{"formula": "Y₆AgS₅", "sg": "C2/m", "xc": "DFT-r2SCAN", "Im ε_inter at ħω = 0.5 eV": 37, "Im ε_inter at ħω = 0.75 eV": 36, "Im ε_inter at ħω = 1 eV": 36, "Im ε_inter at ħω = 1.25 eV": 34, "Im ε_inter at ħω = 1.5 eV": 27, "Im ε_inter at ħω = 2 eV": 10}
{"formula": "NiRuSn₄", "sg": "I4/mcm", "xc": "DFT-r2SCAN", "volume-normalised absorption cross-section of a small spherical particle in water over 400–700 nm [μm²/μm³]": 11, "volume-normalised absorption cross-section of a small spherical particle in water over 700–1350 nm [μm²/μm³]": 5.7}
{"formula": "Ga₄AlSb₅", "sg": "R3m", "xc": "r2SCAN+rVV10", "number of electrons in occupied 5p states per Sb atom": 3.4, "Sb 5p-band center vs. VBM (occupied states) [eV]": -2.96}
{"formula": "half-Heusler MgPtSb", "xc": "DFT-PBEsol", "average DOS within approximately ±0.2 eV of the Fermi level [states/eV per atom]": 0.415, "average Fermi velocity [10⁵ m/s]": 8.022, "direction-averaged Drude plasma frequency [eV]": 6.133, "direction-averaged resistivity scaling figure of merit (ρ0λ) [10⁻¹⁶ Ω m²]": 11.49}